Computed values

AgAu2Sc3O6 (100) (C2/m) was studied in r²SCAN, where its surface energy σ equals 0.83 J/m2.

Nb4VO12 (P1) was studied in r2SCAN+U, where its second-order elastic constant C24 equals 21.2 GPa, its second-order elastic constant C25 equals -3.0 GPa, its second-order elastic constant C26 equals 5.9 GPa, its second-order elastic constant C34 equals 10.9 GPa, its second-order elastic constant C35 equals 1.0 GPa and its second-order elastic constant C36 equals -7.8 GPa.